Calculated properties

formula; symmetry; case; method; Seebeck coefficient at 300 K (doping 1e+18 per cm³) [μV/K]; Seebeck coefficient at 300 K (doping 1e+19 per cm³) [μV/K]; Seebeck coefficient at 300 K (doping 1e+20 per cm³) [μV/K]; Seebeck coefficient at 300 K (doping 1e+21 per cm³) [μV/K]
C10H12CdN4O4; P-1; electrons; HSE06 + spin-orbit coupling; -644; -446; -251; -74